DFT results

[r2SCAN+rVV10] C3H16N2O8P2 (space group No. 15): DOS effective mass m_d* of the conduction band = 0.79 m0, electron effective density of states (Nc) at 300 K = 1.8e+19 cm⁻³, energy separation between the two lowest conduction bands = 0.54 eV, hole effective mass m_p* = 35 m0, m_h* (DOS) = 21 m0, effective valence band density of states (300 K) = 2.5e+21 cm⁻³
[r2SCAN+rVV10] CsCeCdS3 (space group No. 63): DOS effective mass m_d* of the conduction band = 23 m0, electron effective density of states (Nc) at 300 K = 2.8e+21 cm⁻³, spacing of the two lowest conduction bands in the spin channel of the CBM = 0.00 eV, m_h* (DOS) = 29 m0, effective valence band density of states (300 K) = 4e+21 cm⁻³, spacing between the uppermost valence band and the next one of like spin = 0.00 eV
[r2SCAN+rVV10] Ba2SbAt (space group No. 166): DOS effective mass m_d* of the conduction band = 1.0 m0, electron effective density of states (Nc) at 300 K = 2.6e+19 cm⁻³, energy separation between the two lowest conduction bands = 1.48 eV, hole effective mass m_p* = 2.3 m0, m_h* (DOS) = 6.1 m0, effective valence band density of states (300 K) = 3.8e+20 cm⁻³
[r²SCAN] Ag3Sc3HfSe8 (space group No. 166): DOS effective mass m_d* of the conduction band = 1.6 m0, electron effective density of states (Nc) at 300 K = 5e+19 cm⁻³, energy separation between the two lowest conduction bands = 0.00 eV, hole effective mass m_p* = 0.38 m0, m_h* (DOS) = 0.76 m0, effective valence band density of states (300 K) = 1.7e+19 cm⁻³
[r2SCAN+U] NiVSbO6 (space group No. 163): DOS effective mass m_d* of the conduction band = 5.2 m0, electron effective density of states (Nc) at 300 K = 3e+20 cm⁻³, spacing of the two lowest conduction bands in the spin channel of the CBM = 0.00 eV, hole effective mass m_p* = 5.2 m0, m_h* (DOS) = 6.2 m0, effective valence band density of states (300 K) = 3.8e+20 cm⁻³
[r2SCAN+rVV10] Cs2Sc2TiSe6 (space group C2/m): DOS effective mass m_d* of the conduction band = 2.7 m0, electron effective density of states (Nc) at 300 K = 1.1e+20 cm⁻³, energy separation between the two lowest conduction bands = 0.10 eV, hole effective mass m_p* = 0.49 m0, m_h* (DOS) = 1.5 m0, effective valence band density of states (300 K) = 4.4e+19 cm⁻³
[r2SCAN+rVV10] C16H20Br6N6O2Re (space group No. 2): DOS effective mass m_d* of the conduction band = 2.6 m0, electron effective density of states (Nc) at 300 K = 1e+20 cm⁻³, spacing of the two lowest conduction bands in the spin channel of the CBM = 0.01 eV, energy separation to the opposite-spin conduction band minimum = 0.17 eV, hole effective mass m_p* = 40 m0, m_h* (DOS) = 10 m0
[r2SCAN+U] Cu3NiO(PO4)2 (space group P21/c): DOS effective mass m_d* of the conduction band = 12 m0, electron effective density of states (Nc) at 300 K = 1.1e+21 cm⁻³, spacing of the two lowest conduction bands in the spin channel of the CBM = 0.00 eV, hole effective mass m_p* = 25 m0, m_h* (DOS) = 14 m0, effective valence band density of states (300 K) = 1.3e+21 cm⁻³
[r²SCAN] KCaNb2O6F (space group No. 74): DOS effective mass m_d* of the conduction band = 0.88 m0, electron effective density of states (Nc) at 300 K = 2.1e+19 cm⁻³, energy separation between the two lowest conduction bands = 0.03 eV, hole effective mass m_p* = 2.6 m0, m_h* (DOS) = 4.9 m0, effective valence band density of states (300 K) = 2.7e+20 cm⁻³
[r2SCAN+rVV10] C13H16O5 (space group No. 5): DOS effective mass m_d* of the conduction band = 6.0 m0, electron effective density of states (Nc) at 300 K = 3.7e+20 cm⁻³, energy separation between the two lowest conduction bands = 0.10 eV, hole effective mass m_p* = 8.9 m0, m_h* (DOS) = 7.3 m0, effective valence band density of states (300 K) = 4.9e+20 cm⁻³
[r2SCAN+rVV10] ilmenite-type TiSnO3: DOS effective mass m_d* of the conduction band = 9.0 m0, electron effective density of states (Nc) at 300 K = 6.8e+20 cm⁻³, energy separation between the two lowest conduction bands = 0.07 eV, hole effective mass m_p* = 0.46 m0, m_h* (DOS) = 0.46 m0, effective valence band density of states (300 K) = 7.7e+18 cm⁻³
[r2SCAN+U] GaV2O6 (space group P42nm): DOS effective mass m_d* of the conduction band = 11 m0, electron effective density of states (Nc) at 300 K = 8.5e+20 cm⁻³, spacing of the two lowest conduction bands in the spin channel of the CBM = 0.00 eV, hole effective mass m_p* = 20 m0, m_h* (DOS) = 23 m0, effective valence band density of states (300 K) = 2.7e+21 cm⁻³
[r²SCAN] BaZrNb2O8 (space group No. 164): DOS effective mass m_d* of the conduction band = 1.9 m0, electron effective density of states (Nc) at 300 K = 6.8e+19 cm⁻³, energy separation between the two lowest conduction bands = 0.00 eV, hole effective mass m_p* = 3.4 m0, m_h* (DOS) = 7.8 m0, effective valence band density of states (300 K) = 5.4e+20 cm⁻³
[r2SCAN+rVV10] Ga3AsSe3 (space group No. 8): DOS effective mass m_d* of the conduction band = 0.13 m0, electron effective density of states (Nc) at 300 K = 1.2e+18 cm⁻³, energy separation between the two lowest conduction bands = 0.57 eV, hole effective mass m_p* = 0.77 m0, m_h* (DOS) = 2.3 m0, effective valence band density of states (300 K) = 8.8e+19 cm⁻³
[r2SCAN+rVV10] Ca5PoSe4 (space group No. 87): DOS effective mass m_d* of the conduction band = 0.90 m0, electron effective density of states (Nc) at 300 K = 2.2e+19 cm⁻³, energy separation between the two lowest conduction bands = 0.52 eV, hole effective mass m_p* = 0.73 m0, m_h* (DOS) = 1.2 m0, effective valence band density of states (300 K) = 3.2e+19 cm⁻³
[r2SCAN+U] Na2U2O5F2 (space group I4/mmm): DOS effective mass m_d* of the conduction band = 21 m0, electron effective density of states (Nc) at 300 K = 2.4e+21 cm⁻³, spacing of the two lowest conduction bands in the spin channel of the CBM = 0.00 eV, m_h* (DOS) = 35 m0, effective valence band density of states (300 K) = 5.3e+21 cm⁻³, spacing between the uppermost valence band and the next one of like spin = 0.00 eV